Calculated properties

Within PET-OMat-S+D3(BJ) (machine-learned potential), Sr2CaGa3Ge3H3 (space group R3, no. 146) is found to have a cell volume (hexagonal axes) of 653.6 Å³ and a number of atoms in the cell of 36.
Pb3Zn3SeTe5 (space group P3m1, no. 156) was studied in DFT-LDA, where its cell volume (12 atoms) equals 402.7 Å³.
NbS2 (space group P-3m1, no. 164) was studied in r2SCAN+rVV10, where its cell volume (3 atoms) equals 58.27 Å³.
NaTlSe2 (space group I4/mcm) was studied in HSEsol, where its cell volume equals 404.0 Å³ and its number of atoms in the cell equals 16.